Computed values

We ran vdW-DF2 on Mg2Al2Te4Se in P-3m1 and found that its cell volume is 282.4 Å³ and its number of atoms in the cell is 9.
We ran r2SCAN+rVV10 on Cs2Pd2Hg in R-3m and found that its cell volume (hexagonal axes, 15 atoms) is 615.0 Å³.
When InAlBi2 in Pmmm is calculated with DFT (PBE), the cell volume is 114.3 Å³, the number of atoms in the cell is 4 and the volume per atom is 28.57 Å³.
When Yb2CoRhO6 in C2/m is calculated with r2SCAN+U, the cell volume (20 atoms) is 215.4 Å³.
When ZrV3O9 in Cc is calculated with r2SCAN+U, the cell volume (52 atoms) is 884.0 Å³.
When ω-Fe in P6/mmm is calculated with r2SCAN+rVV10, the cell volume (3 atoms) is 36.48 Å³.
We ran revTPSS on HfNTe in P4/nmm and found that its cell volume (6 atoms) is 118.0 Å³.
We ran r2SCAN meta-GGA on Cd4SSeTe2 in Cm and found that its cell volume (16 atoms) is 496.1 Å³.
When Hg5SSeTe3 in R3m is calculated with r2SCAN+D3(BJ)-ATM, the cell volume (hexagonal axes, 30 atoms) is 957.4 Å³.
We ran r2SCAN meta-GGA on Sb2GeTe4 in I-4m2 and found that its cell volume (Z = 2) is 445.2 Å³.
When C13H8N4O in P-1 is calculated with r2SCAN+rVV10, the cell volume (52 atoms) is 516.9 Å³.
We ran PET-MAD-S 1.6 (machine-learned potential) on ScAsS2 in P1 and found that its cell volume is 192.1 Å³, its number of formula units Z is 2 and its volume per atom is 24.01 Å³.
We ran DFT (PBE) on Mn2STe in P3m1 (remark: not the ground state) and found that its cell volume (4 atoms) is 107.1 Å³ and its volume per atom is 26.78 Å³.
When Y3Pd3ZnCd2 in Amm2 is calculated with DFT (PBEsol), the cell volume is 364.0 Å³, the number of formula units Z is 2 and the volume per atom is 20.22 Å³.
When Cs4ICl3 in Cmmm is calculated with r2SCAN+rVV10, the cell volume is 722.6 Å³, the number of formula units Z is 2 and the volume per atom is 45.16 Å³.
When Ti2GaC in R3m is calculated with DFT (PBEsol), the cell volume (hexagonal axes) is 160.3 Å³ and the number of atoms in the cell is 12.
When CuGaGe2P4 in I-42m is calculated with r2SCAN meta-GGA, the cell volume is 309.6 Å³ and the number of formula units Z is 2.
When Cu2Se in Pn-3m is calculated with DFT (PBEsol), the cell volume (Z = 2) is 135.7 Å³.
We ran DFT (PBEsol) on BaSrFe4O8 in P-31m (remark: not the ground state) and found that its cell volume is 208.0 Å³ and its number of formula units Z is 1.
When TaVW14 in Cmmm is calculated with r2SCAN meta-GGA, the cell volume is 507.2 Å³, the number of atoms in the cell is 32 and the volume per atom is 15.85 Å³.
We ran r2SCAN meta-GGA on Pb2MoO5 in I4mm and found that its cell volume is 298.0 Å³ and its number of formula units Z is 2.
We ran DFT (PBEsol) on Sn2Si4C5Ge in P3m1 and found that its cell volume (12 atoms) is 164.0 Å³.
When V4Mo3Ru2 in P-3m1 is calculated with r2SCAN meta-GGA, the cell volume is 126.5 Å³, the number of atoms in the cell is 9 and the volume per atom is 14.05 Å³.
When BaIn4Ge2Si in P4/mmm is calculated with r2SCAN meta-GGA, the cell volume is 211.1 Å³, the number of formula units Z is 1 and the volume per atom is 26.39 Å³.